Computed values

Task: estimate the r2SCAN+rVV10 with HSE06 band edges result for Ba vacancy in Ba3P2Se8 (space group P21/c) (site 4e at 0.42 0.52 0.33, in the growth that favours it most) (remark: further charges may be stable).
Answer: defect formation energy E^f for a mid-gap Fermi level 1.23 eV

Q: What does r2SCAN+rVV10 with HSE06 band edges give for the V(Cu) defect in In3CuP2Te2 (space group #115) (under the most favorable growth conditions for the defect)?
A: The defect formation energy E^f for a mid-gap Fermi level is 0.29 eV.

Q: What does r2SCAN with HSE06 band edges give for O vacancy in Lu2Ti4O11 (space group C2/c) (site 8f at 0.13 0.2 0.95, in the growth that favours it most) (remark: further charges may be stable)?
A: The defect formation energy E^f for a mid-gap Fermi level is -0.57 eV.

Task: estimate the r2SCAN with HSE06 band edges result for the La(Ca) defect in CaGeO3 (space group #2) (2i site at (0.24, 0.27, 0.49), under the growth conditions most favorable for the defect) (remark: further charges may be stable).
Answer: defect formation energy E^f for a mid-gap Fermi level -0.84 eV

Task: estimate the r2SCAN with HSE06 band edges result for Cl on O's site in baddeleyite-type TiO2 (space group P21/c) (site 4e at 0.44 0.18 0.65, in the growth that favours it most) (remark: further charges may be stable).
Answer: defect formation energy E^f for a mid-gap Fermi level 1.89 eV

Task: estimate the r2SCAN with HSE06 band edges result for N on Se's site in Zn8Se7S (space group F-43m) (site 4a at 0 0 0, in the growth that favours it most).
Answer: defect formation energy E^f for a mid-gap Fermi level 1.60 eV

Q: What does r2SCAN+rVV10 with HSE06 band edges give for Tb on Te's site in Sn3TeSe8 (space group R-3m) (in the growth that favours it most) (remark: further charges may be stable)?
A: The defect formation energy E^f for a mid-gap Fermi level is 1.21 eV.

Task: estimate the r2SCAN with HSE06 band edges result for the V(Cu) defect in Cu2AgPS4 (space group #31) (under the most favorable growth conditions for the defect).
Answer: defect formation energy E^f for a mid-gap Fermi level -0.70 eV

Q: What does r2SCAN+rVV10 with HSE06 band edges give for the H(i) defect in KSb (space group #14) (under the most favorable growth conditions for the defect)?
A: The defect formation energy E^f for a mid-gap Fermi level is 1.49 eV.

Q: What does r2SCAN with HSE06 band edges give for the Cl(Se) defect in IrBiSe (space group #198) (under the most favorable growth conditions for the defect) (remark: further charges may be stable)?
A: The defect formation energy E^f for a mid-gap Fermi level is 1.26 eV.

Q: What does r2SCAN with HSE06 band edges give for the Li(Zn) defect in SnZnAsP (space group #24) (under the most favorable growth conditions for the defect)?
A: The defect formation energy E^f for a mid-gap Fermi level is 0.41 eV.

Task: estimate the r2SCAN with HSE06 band edges result for Nd vacancy in RbNdMo2O8 (space group Pbcn) (in the growth that favours it most) (remark: further charges may be stable).
Answer: defect formation energy E^f for a mid-gap Fermi level 4.71 eV

Task: estimate the r2SCAN+rVV10 with HSE06 band edges result for terbium substituting for copper in stannite ZnCu2SiTe4 (space group I-42m, tetragonal) (in the growth limit that most favours this defect) (remark: further charges may be stable).
Answer: defect formation energy E^f for a mid-gap Fermi level 3.02 eV

Q: What does r2SCAN+rVV10 with HSE06 band edges give for the V(S) defect in AuLaSrSe2S (space group #63) (under the most favorable growth conditions for the defect) (remark: further charges may be stable)?
A: The defect formation energy E^f for a mid-gap Fermi level is 1.97 eV.

Task: estimate the r2SCAN with HSE06 band edges result for the C(Sn) defect in orthorhombic SnCa2 (under the most favorable growth conditions for the defect).
Answer: defect formation energy E^f for a mid-gap Fermi level 2.02 eV

Q: What does r2SCAN with HSE06 band edges give for the Zn(Mg) defect in ordered Mg0.5Zn0.5S (space group #26) (under the most favorable growth conditions for the defect)?
A: The defect formation energy E^f for a mid-gap Fermi level is -0.01 eV.

Q: What does r2SCAN with HSE06 band edges give for O vacancy in CsBaB3O6 (space group P321) (site 6g at 0.09 0.5 0.7, in the growth that favours it most) (remark: further charges may be stable)?
A: The defect formation energy E^f for a mid-gap Fermi level is 2.06 eV.

Q: What does r2SCAN with HSE06 band edges give for the V(N) defect in CuAu-ordered Ga0.5Al0.5N (space group #115) (under the most favorable growth conditions for the defect)?
A: The defect formation energy E^f for a mid-gap Fermi level is 2.43 eV.

Task: estimate the r2SCAN with HSE06 band edges result for the Al(Zn) defect in Al2ZnGeN4 (space group #121) (atomic chemical potentials pinned by the products of host decomposition).
Answer: defect formation energy E^f for a mid-gap Fermi level 0.05 eV

Task: estimate the r2SCAN with HSE06 band edges result for the Ga(Ge) defect in GaAgGeS4 (space group #82) (under the most favorable growth conditions for the defect) (remark: further charges may be stable).
Answer: defect formation energy E^f for a mid-gap Fermi level 0.08 eV

Q: What does r2SCAN+rVV10 with HSE06 band edges give for the N(Te) defect in chalcopyrite GaCuTe2 (under the most favorable growth conditions for the defect)?
A: The defect formation energy E^f for a mid-gap Fermi level is 2.00 eV.

Q: What does r2SCAN+rVV10 with HSE06 band edges give for F on Cl's site in C3H4BN2Cl3 (space group P-1) (site 2i at 0.29 0.65 0.2, in equilibrium with the phases into which the crystal would decompose)?
A: The defect formation energy E^f for a mid-gap Fermi level is 0.17 eV.

Task: estimate the r2SCAN with HSE06 band edges result for the S(P) defect in PbHgP14 (space group #62) (8d site (0.14, 0.05, 0.14), growth conditions most favorable to the defect) (remark: further charges may be stable).
Answer: defect formation energy E^f for a mid-gap Fermi level 0.73 eV

Task: estimate the r2SCAN+rVV10 with HSE06 band edges result for the F(I) defect in HfI4 (space group #15) (8f site at (0.05, 0.37, 0.12), most favorable growth conditions for the defect).
Answer: defect formation energy E^f for a mid-gap Fermi level 0.53 eV

Task: estimate the r2SCAN with HSE06 band edges result for Ge vacancy in Ag4HgGe2S7 (space group Cc) (site 4a at 0.35 0.33 0.78, in the growth that favours it most) (remark: further charges may be stable).
Answer: defect formation energy E^f for a mid-gap Fermi level 1.48 eV

Task: estimate the r2SCAN with HSE06 band edges result for the H(i) defect in scheelite-type MoSrO4 (under the most favorable growth conditions for the defect).
Answer: defect formation energy E^f for a mid-gap Fermi level 0.71 eV

Task: estimate the r2SCAN with HSE06 band edges result for Sn on In's site in CuInSeS (space group Cc) (in the growth that favours it most) (remark: further charges may be stable).
Answer: defect formation energy E^f for a mid-gap Fermi level 0.27 eV

Task: estimate the r2SCAN with HSE06 band edges result for Mg on In's site in CuPt-ordered InGaP2 (space group R3m) (in the growth that favours it most).
Answer: defect formation energy E^f for a mid-gap Fermi level 0.44 eV

Q: What does r2SCAN+rVV10 with HSE06 band edges give for the V(In) defect in ε-InSe (space group #187) (Wyckoff site 2h, x = 1/3, y = 2/3, z = 0.42, optimal growth conditions for forming this defect) (remark: further charges may be stable)?
A: The defect formation energy E^f for a mid-gap Fermi level is 1.72 eV.

Q: What does r2SCAN with HSE06 band edges give for the F(S) defect in Ga3LaCaS7 (space group #4) (under growth conditions most conducive to the defect, on the 2a site at (0.19, 0.0, 0.11))?
A: The defect formation energy E^f for a mid-gap Fermi level is 1.06 eV.

Task: estimate the r2SCAN with HSE06 band edges result for Mg on Y's site in CaY2ZrO6 (space group R3) (site 3a at 0 0 0.22, in the growth that favours it most).
Answer: defect formation energy E^f for a mid-gap Fermi level 0.25 eV

Q: What does r2SCAN+rVV10 with HSE06 band edges give for the In(Al) defect in AlInMgTe4 (space group #82) (under the most favorable growth conditions for the defect)?
A: The defect formation energy E^f for a mid-gap Fermi level is 0.02 eV.